| Formula | Symmetry | Case | Functional | Remark | Result |
|---|---|---|---|---|---|
| CaMnF6 | Fm-3m | - | DD-r2SCANH | - | theoretical band gap 8.55 eV |
| Ca2TaWO6 | P21/c | temperature: 600 K | r2SCAN+U | - | lattice thermal conductivity (a) 3.2 W/(m K); lattice thermal conductivity (b) 3.2 W/(m K); lattice thermal conductivity (c) 3.2 W/(m K) |
| Cu6SnWS8 | F-43m | hole transport | r2SCAN+SOC | The undoped crystal's own electrons and holes change the coefficient by 10 μV/K or more up to 10¹⁸ per cm³ at 600 K and up to 10¹⁹ at 900 K, and the second set's often at heavier doping and lower temperature too. Those values hang on the gap, and on giving electrons and holes the same relaxation time. r2SCAN usually makes a gap too narrow. HSE06 gives these bands a gap of 1.60 eV | highest power factor over relaxation time (300 K) 17 ×10¹⁰ W/(m K² s); highest power factor over relaxation time (600 K) 45 ×10¹⁰ W/(m K² s); highest power factor over relaxation time (900 K) 66 ×10¹⁰ W/(m K² s) |
| MgZnO2 | P3m1 | - | HSE06 hybrid DFT | - | electronic permittivity 3.46; refractive index 1.86; birefringence 0.036; reflectance below the gap 0.090; electronic polarisability 4.60 Å³ per formula unit |